Computed values

Mn2NiPdSb2 (space group P-62m, #189) | DFT (PBEsol) (remark: another spin order may be lower) | net moment per formula unit 7.16 μB
Ca2ZnN2 (space group I4/mmm) | r²SCANh | net moment per formula unit 0.00 μB